Crystal, Symmetry, System, Functional, Remark, Result
TaNiTe2, "Pmna, #53", -, r2SCAN+rVV10, -, theoretical density 9.07 g/cm^3
KAlTeSe, "Fmmm, #69", -, r2SCAN+rVV10, -, theoretical density 3.92 g/cm^3; ΔE vs. competing phases 26 meV per atom; cohesive energy per atom 3.59 eV atom⁻¹
InBAl4P2Sb4, "Pmm2, #25", 2 + 2 superlattice, r²SCAN, -, theoretical density 4.289 g/cm^3; ⟨dNN⟩ 2.411 Å; lattice parameter a 4.141 Å; b 12.40 Å; unit-cell edge length c 11.80 Å; mean bond length at the In site for 4-fold coordination 2.655 Å
Cs2AgRhF6, "Fm-3m, #225", -, r²SCAN, -, theoretical density 5.671 g/cm^3; ⟨dNN⟩ 2.271 Å; lattice parameter a 8.844 Å; mean distance between the silver site and the 6 closest atoms 2.418 Å
Ag2Ga2Se3S, "C2, #5", -, r²SCAN, -, theoretical density 5.42 g/cm^3; ΔE vs. competing phases 2 meV per atom; cohesive energy per atom 3.31 eV atom⁻¹
NpAu2Ge2, "I4/mmm, #139", -, GGA-PBEsol, not the ground state, theoretical density 13.43 g/cm^3; ⟨dNN⟩ 2.635 Å; lattice parameter a 4.225 Å; unit-cell edge length c 10.75 Å; mean distance between the germanium site and the 5 closest atoms 2.548 Å
Ti3Co2, "P4/mmm, #123", -, r²SCAN, -, theoretical density 6.17 g/cm^3; ΔE vs. competing phases 16 meV per atom; cohesive energy per atom 5.01 eV atom⁻¹; Fermi-level density of states 0.71 per eV per atom
Pd2GaSe, "P21/m, #11", no spin, r2SCAN+rVV10, -, theoretical density 8.83 g/cm^3; cohesive energy per atom 4.08 eV atom⁻¹; Fermi-level density of states 0.483 per eV per atom